Computed values

According to DFT-r2SCAN, interstitial Al diffusion in indium phosphide (space group F4̄3m) (zinc-blende, charge state +3) has a migration barrier for 3D percolation of 1.63 eV.